PET-MAD-S 1.6 (machine-learned potential) gives Ba2Cd2Au4ZnHg (C222, No. 21) a lowest ω_opt(Γ) (< 0 if imaginary) of 36.95 cm-1.

r2SCAN predicts that the Er-Au-In compound ErAuIn (P-62m, No. 189) has an elastic constant C11 of 163 GPa, an elastic constant C12 of 58.8 GPa, an elastic constant C13 of 86.0 GPa, an elastic constant C33 of 102 GPa and an elastic constant C44 of 66.1 GPa.

HSE06 gives a random alloy of CuAl0.25In0.75S2 (I-42d) a theoretical band gap with SOC of 1.54 eV and a theoretical bowing constant of the band gap of 0.69 eV.

r2SCAN predicts that the Nb-Mo-Ir compound Nb5Mo4Ir (P4/mmm, No. 123) has a theoretical E_gap of 0.00 eV.